{"formula": "Al1 In1 O3", "sg": "R-3, no. 148", "case": "hole-type charge carriers", "xc": "r2SCAN+SOC", "Seebeck coefficient at 900 K (doping 1e+18 per cm³) [μV/K]": 891, "Seebeck coefficient at 900 K (doping 1e+19 per cm³) [μV/K]": 693, "Seebeck coefficient at 900 K (doping 1e+20 per cm³) [μV/K]": 495, "Seebeck coefficient at 900 K (doping 1e+21 per cm³) [μV/K]": 298}
{"formula": "As4 Si3", "sg": "P-43m, no. 215", "xc": "hybrid DFT (HSE06)", "theoretical band gap [eV]": 0.89}
{"formula": "Mg1 S4 Si1 Tl2", "sg": "I-42m, no. 121", "xc": "vdW-DF-C09", "lowest optical phonon at the zone centre (negative if imaginary) [cm⁻¹]": 29.65}
{"formula": "3R-YCuO2", "case": "native Cu interstitial (Cu_{i})", "xc": "r2SCAN with HSE06 band edges", "zero phonon line (hole capture at charge 0) [eV]": 2.51, "relaxation energy (hole capture at charge 0) [eV]": 0.59, "mean phonon energy (hole capture at charge 0) [meV]": 43, "classical barrier to nonradiative capture (hole capture at charge 0) [eV]": 1.55, "emission peak if radiative (hole capture at charge 0) [eV]": 1.92, "emission width at 300 K (hole capture at charge 0) [eV]": 0.46}
{"formula": "cinnabar CdTe", "sg": "P3121", "case": "+3.6% shear strain between [11-20] and [0001]", "xc": "DFT-PBEsol", "median energy of the optical transitions [eV]": 3.194, "energy relative to the unstrained cell [meV/atom]": 2.389, "shear stress [GPa]": 0.712}
{"formula": "Pa1 Rb1 S2 Se1", "sg": "P4/mmm, no. 123", "xc": "r2SCAN+rVV10", "band centre from the valence band top (filled shells, Se 4p) [eV]": -1.81, "electrons per atom (filled shells, S 3p)": 4.5, "band centre from the valence band top (filled shells, S 3p) [eV]": -2.19}
{"formula": "C6H14N4", "sg": "C2/c, no. 15", "xc": "r2SCAN+rVV10", "mean phonon frequency (C) [cm-1]": 794, "mean phonon frequency (H) [cm-1]": 1648, "mean phonon frequency (N) [cm-1]": 704}
{"formula": "Li1 O4 P1 Zn1", "sg": "Pna21, no. 33", "case": "at 600 K", "xc": "DFT (r2SCAN)", "cubic forces at classical thermal displacements percent of harmonic": 20, "four phonon percent of heat carrying phonons scattering": 21, "tunnelling percent of conductivity": 13}
{"formula": "CeNiGa6", "sg": "P4/mmm", "xc": "DFT (r2SCAN)", "states at the Fermi level per eV per atom of its element (Ce 5d)": 0.29, "states at the Fermi level per eV per atom of its element (Ce 4f)": 1.16, "states at the Fermi level per eV per atom of its element (Ni 3d)": 0.25, "states at the Fermi level per eV per atom of its element (Ga 4s)": 0.048, "states at the Fermi level per eV per atom of its element (Ga 4p)": 0.17}
{"formula": "Ge1 Si1 Ti1", "sg": "Cmcm, no. 63", "xc": "DFT (r2SCAN)", "energy above competing phases [meV/atom]": 81, "cohesive energy [eV/atom]": 4.85, "states at Fermi level [per eV per atom]": 0.28}
{"formula": "C18H14CuN8", "sg": "P-1, no. 2", "case": "(010) facet, N-terminated, with C (out of CH), N, H, H, C, C, H (out of CH), C, C, CNH, H, C and C beneath", "xc": "r2SCAN+rVV10", "filled surface states above valence top [eV]": 0.39, "tensile surface stress averaged over directions [N/m]": 0.0}
{"formula": "Pd8Al2Sn", "sg": "C2/m", "xc": "DFT (r2SCAN)", "reflectance (450 nm) [%]": 52, "reflectance (550 nm) [%]": 58, "reflectance (633 nm) [%]": 60, "reflectance (650 nm) [%]": 61}